DFT results

| Compound | Space group | System | Theory | Result |
|---|---|---|---|---|
| BH4I3Sr2 | P3m1 | wavelength: 1064 | crystal optics for second-harmonic generation (r²SCAN's bands, shifted to HSE06's gap) | birefringence (λ = 1064 nm) 0.072; min. phase-matched λ2ω 387 nm |
| Li3LaSb2 | P-3m1 | - | an independent-particle absorption spectrum (r²SCAN+rVV10, shifted to G0W0's gap) | birefringence (λ = 1064 nm) 0.312; index of refraction at 1064 nm 4.15; calculated blueshift of the optical absorption onset from the electronic band gap 0.83 eV |